r2SCAN meta-GGA run on FeB-type YCu(102) slab, terminated by 2 Cu over Y finished: vacuum work function = 3.21 eV
r2SCAN meta-GGA run on Co5Pt7(31-3) slab [No. 8], terminated by Co5Pt7 over Co5Pt7 finished: vacuum work function = 5.18 eV
r2SCAN meta-GGA run on InAl2(11-20) slab [No. 164], 4.5 Å thick layer finished: vacuum work function = 4.27 eV
r2SCAN meta-GGA run on MgSc4C2S [P-6m2], (11-20) surface, 6.7 Å film finished: vacuum work function = 2.88 eV
r2SCAN meta-GGA run on Sr2Pd(101) slab [No. 62], terminated by Sr over SrPd finished: vacuum work function = 2.45 eV
r2SCAN meta-GGA run on Zr6InSb(221) slab [No. 200] finished: vacuum work function = 3.62 eV
r2SCAN meta-GGA run on Bi2NiO6(100) slab [No. 136] finished: vacuum work function = 6.75 eV
r2SCAN+rVV10 run on Y4ZnTe3(010) slab [No. 63] finished: vacuum work function = 3.39 eV
r2SCAN meta-GGA run on Hf2Ti3Ge4(021) slab [No. 62] finished: vacuum work function = 4.07 eV
DFT (PBEsol) run on Ca2Cu2Ga(100) slab [No. 71] finished: vacuum work function = 2.23 eV
DFT (PBEsol) run on BaPd5Ga2(010) slab [No. 71], 10.6 Å thick layer finished: vacuum work function = 3.94 eV
r2SCAN+rVV10 run on Ba3AlO(100) slab [No. 221], terminated by BaAl over Ba2O finished: vacuum work function = 2.66 eV
r2SCAN meta-GGA run on Ni3Ga3Si4(211) slab [No. 229], nonmagnetic calculation finished: vacuum work function = 4.41 eV
HISS run on CrB-type ZrSi(100) slab, 7.5 Å thick layer finished: vacuum work function = 4.03 eV
r2SCAN meta-GGA run on La4Mn3AlSi4B12(120) slab [No. 21] finished: vacuum work function = 3.78 eV
r2SCAN meta-GGA run on La2Sc2Sn2O(101) slab [No. 139], terminated by half a plane of ScO over La finished: vacuum work function = 2.53 eV
r2SCAN+rVV10 run on LaNiIn4 [Cmcm], (150) surface, no spin finished: vacuum work function = 3.94 eV
r2SCAN meta-GGA run on YCoGe2(010) slab [No. 63], terminated by Ge over Y finished: vacuum work function = 4.72 eV
r2SCAN meta-GGA run on SrP7 [P21/c], (10-1) surface, ending in Sr over P finished: vacuum work function = 3.89 eV
r2SCAN meta-GGA run on VH2(100) slab [No. 139], terminated by VH2 over VH2 finished: vacuum work function = 3.16 eV
r2SCAN meta-GGA run on full-Heusler ScPd2Pb(111) slab, terminated by Sc over Pd finished: vacuum work function = 3.06 eV
r2SCAN meta-GGA run on Sc5Ir4In(110) slab [No. 123], 4.4 Å thick layer finished: vacuum work function = 3.66 eV
r2SCAN meta-GGA run on Ba2Mn3As2O2(112) slab [No. 139], terminated by half a plane of Mn over Ba finished: vacuum work function = 2.40 eV
r2SCAN meta-GGA run on TaVB4(11-24) slab [No. 191] finished: vacuum work function = 4.45 eV
DFT (PBEsol) run on ZrNbN(100) slab [No. 129], 8.2 Å thick layer finished: vacuum work function = 3.29 eV
r2SCAN meta-GGA run on Mg2V4O9(001) slab [No. 15], terminated by V over 3 O and V finished: vacuum work function = 3.70 eV
r2SCAN meta-GGA run on YB2C(100) slab [No. 55], 6.7 Å thick layer finished: vacuum work function = 3.07 eV
r2SCAN+rVV10 run on NiAs-type VP(10-12) slab [No. 194] finished: vacuum work function = 4.49 eV
r2SCAN meta-GGA run on C14 WBe2 [P63/mmc], (10-10) surface, ending in half a plane of Be over W2Be finished: vacuum work function = 4.43 eV
r2SCAN meta-GGA run on Pd5AlSi(001) slab [No. 123], terminated by 2 Pd over Si finished: vacuum work function = 4.79 eV
r2SCAN meta-GGA run on Nb3Mo2Ru [P4/mmm], (116) surface finished: vacuum work function = 3.83 eV
DFT-LDA run on GaAl2As2Sb(010) slab [No. 44], 6.2 Å thick layer finished: vacuum work function = 4.94 eV